First-principles data

formula & space group & functional & result \\
\hline
Cs2AgCrCl6 & P-3m1 & r2SCAN+U+rVV10 & energy offset ΔE to the next same-spin valence band 0.00 eV \\
Sr2YNi2AlO7 & Ima2 & r2SCAN+U & energy offset ΔE to the next same-spin valence band 0.00 eV \\
Ba2Fe2O5 & P4/mmm & r2SCAN+U & energy offset ΔE to the next same-spin valence band 0.00 eV \\
Y2NpO6 & P42/mnm & r2SCAN & energy offset ΔE to the next same-spin valence band 0.00 eV; energy separation between the spin-up and spin-down valence-band maxima 0.64 eV \\
wolframite-type MnReO4 & P2/c & r2SCAN+U & energy offset ΔE to the next same-spin valence band 0.07 eV \\
Ba3IrO6 & Fm-3m & r2SCAN & energy offset ΔE to the next same-spin valence band 0.20 eV \\
Ce2MnO2S2 & C2/m & r2SCAN & energy offset ΔE to the next same-spin valence band 0.03 eV \\
Li3MnCl6 & P21/c & r2SCAN+U & energy offset ΔE to the next same-spin valence band 0.31 eV \\
Gd2TeO6 & P212121 & r2SCAN & energy offset ΔE to the next same-spin valence band 0.00 eV \\
ZnCoF4 & P21/c & r2SCAN+U & energy offset ΔE to the next same-spin valence band 0.00 eV \\
NiFe3Sn2(PO4)6 & R3 & r2SCAN+U & energy offset ΔE to the next same-spin valence band 2.00 eV; energy separation between the spin-up and spin-down valence-band maxima 1.64 eV \\
CsKPaBr6 & P-31c & r2SCAN+rVV10 & energy offset ΔE to the next same-spin valence band 0.00 eV; energy separation between the spin-up and spin-down valence-band maxima 2.44 eV \\